Calculated properties

Within PBEsol+DMFT, a slab model of the (110) surface of Co4Cu (approx. thickness: 12 Å, orientation: {210} (parent cubic basis), substitution: Pt for outermost Co) is found to have an electronic specific heat coefficient of 86.05 mJ/(mol K²). Within PBEsol+DMFT, InNiO3 [Pnma, no. 62] is found to have an electronic specific heat coefficient of 12.720 mJ/(mol K²). Co7Ag3 [Amm2, no. 38] was studied in PBEsol+DMFT, where its electronic specific heat coefficient equals 276.3 mJ/(mol K²). Within PBEsol+DMFT, WV3S2Se6 [P3m1, no. 156] (cell parameters taken from WMo3S2Se6) is found to have an electronic specific heat coefficient of 44.16 mJ/(mol K²). Heusler MgNi2In [Fm-3m] was studied in PBEsol+DMFT, where its electronic specific heat coefficient equals 6.616 mJ/(mol K²). Within PBEsol+DMFT, AuPd2Sn [P4/mmm, no. 123] is found to have an electronic specific heat coefficient of 5.336 mJ/(mol K²). Ba2NiCu3Si2 [P3m1, no. 156] was studied in PBEsol+DMFT, where its electronic specific heat coefficient equals 8.808 mJ/(mol K²). SrNiGe2 [Cmcm] was studied in PBEsol+DMFT, where its electronic specific heat coefficient equals 5.336 mJ/(mol K²). Within PBEsol+DMFT, a (100)-oriented surface of PtPd6Ag2 [C2/m, no. 12] (8.3 Å thick) is found to have an electronic specific heat coefficient of 22.581 mJ/(mol K²). Within PBEsol+DMFT, Nb2Ir3 [I4/mmm, no. 139] is found to have an electronic specific heat coefficient of 10.945 mJ/(mol K²). Within PBEsol+DMFT, Fe3Ge5Se2Te6 [Cm] is found to have an electronic specific heat coefficient of 66.32 mJ/(mol K²). Within PBEsol+DMFT, CrIr2 [Cm, no. 8] is found to have an electronic specific heat coefficient of 7.236 mJ/(mol K²).